Computed values

When CaHf2S4 (P2/m, #10) (compare: mixture) is calculated with BEEF-vdW against the same mixture, the formation energy from competing phases (BEEF-vdW) is 47 meV atom⁻¹.
We ran HSE06 hybrid DFT on calcite-type ScBO3 and found that its calculated direct band gap is 6.30 eV.
We ran r2SCAN meta-GGA on a neutral Hf-on-Sr antisite in a sheet of SrHfSe6 (32-atom cell) (remark: doubtful) and found that its workfunction is 4.89 eV.
We ran r2SCAN meta-GGA on In2AlP2As (I-4m2) and found that its directional harmonic mean hole mass ⟨1/mh*⟩⁻¹ is 0.208 m_0.
When ordered Sn0.375Si0.625 (P-4m2, #115) is calculated with DFT-LDA, the arithmetic mean of the Voigt and Reuss shear moduli is 42.91 GPa, the VRH-averaged elastic modulus E is 107.2 GPa, the elastic modulus C11 is 133.8 GPa, the elastic modulus C12 is 30.82 GPa, the elastic modulus C13 is 50.35 GPa and the elastic modulus C33 is 112.3 GPa.
When MnSbSe2Br (Pnma, #62) is calculated with r²SCAN+rVV10, the maximum magnetic moment on an individual atom is 4.37 Bohr magnetons, the volume magnetization μ0M is 0.00 T and the energy gain of the FM state over the most stable alternative spin configuration is -28 meV per magnetic atom.
When PbTiO3 (P4mm) is measured, the highest zone-centre phonon is 794 cm⁻¹ (tetragonal, single crystal, A1(LO3) mode, Raman). We ran GGA-PBEsol on PbTiO3 (P4mm, #99) (remark: without LO-TO splitting) and found that its highest Γ-point phonon frequency is 647 cm^-1.
When a sheet of MoO2 is calculated with GGA-PBEsol, the calculated band-gap energy is 0.99 eV.
When YCuTe2 (P21/m) is calculated with r²SCAN+D4, the hole effective mass in the heaviest direction is 0.85 m_0, the valence-band DOS effective mass is 0.43 m_0, the VB1–VB2 splitting at the VBM is 0.07 eV, the smallest separation ΔE_min to the next band for near-edge hole states is 0.00 eV and the limited DOS effective mass of electrons is 1.08 m_0.
When K2TeO3 (P-3, #147) is calculated with r2SCAN meta-GGA, the crystallographic density Dx is 3.49 g/cc, the signed distance to the hull of all other phases (positive above) is -104 meV atom⁻¹ and the cohesive energy Ec is 3.72 eV/atom.
We ran r2SCAN meta-GGA on V2O2(CO3) (C2/c) and found that its cell volume per atom is 9.7 Å^3/atom.
We ran GGA-PBEsol on TaRuN (P4/nmm, #129) and found that its elastic modulus C33 is 473.0 GPa, its elastic modulus C44 is 147.2 GPa, its direction-averaged ωp is 5.328 eV, its intraband plasma energy for polarisation parallel to the basal plane is 6.301 eV, its c-axis Drude plasma frequency is 2.397 eV and its directionally averaged resistivity–mean free path product is 8.815 10⁻¹⁶ Ω m².